First-principles data

According to r²SCAN, CaRh3InGe [P-6m2] has a Drude plasma energy (mean over directions) of 5.317 eV, a Drude plasma energy (in the basal plane) of 2.867 eV, a Drude plasma energy (along c) of 8.269 eV, a resistivity times mean free path, ρλ (mean over directions) of 11.97 10⁻¹⁶ Ω m², a resistivity times mean free path, ρλ (in the basal plane) of 29.93 10⁻¹⁶ Ω m² and a resistivity times mean free path, ρλ (along c) of 5.439 10⁻¹⁶ Ω m².

According to PBEsol, MgSrRh4 [F-43m] has a Drude plasma energy (mean over directions) of 4.531 eV, a resistivity times mean free path, ρλ (mean over directions) of 9.153 10⁻¹⁶ Ω m², a Poisson's ratio (Hill average) of 0.376, a longitudinal speed of sound in a polycrystal of 4.808 km/s, a transverse speed of sound in a polycrystal of 2.146 km/s and an elastic Debye temperature of 279.6 K.